Simulation summary

| Formula | Symmetry | System | Functional | Remark | Result |
|---|---|---|---|---|---|
| BiScO3 | Cc | -1.5% (001) biaxial strain | DFT-HSE06 | - | calculated direct gap Eg,dir 4.105 eV; total energy per atom referenced to zero strain 3.259 meV per atom; average in-plane normal stress (+ tensile, − compressive) -2.550 GPa |
| vanadium ditelluride | P-3m1 | applied [1-100]–[0001] shear of +2.4% | r2SCAN+D3(BJ) | doubtful: the cells may be in different spin or electronic states, so their differences needn't come from the stated change | density of states within about 0.2 eV of the Fermi energy 0.662 states/eV per atom; average band velocity magnitude at EF 2.586 10⁵ m/s; electron spin polarization in an energy window around EF 69.80 %; maximum site-projected spin moment 1.639 Bohr magnetons; total energy per atom referenced to zero strain -0.447 meV per atom; tangential stress 0.292 GPa |
| Ag5Mg3 | Pmma | nonmagnetic calculation | DFT-r2SCAN | - | atomic volume 17.8 Å^3/atom |
| L12 Cu3Pt | - | neutral vacancy on the Cu sublattice, μ_Cu at the Cu-rich limit | DFT-r2SCAN | - | unrelaxed defect formation energy 1.42 eV; change in total magnetic moment 0.0 Bohr magnetons |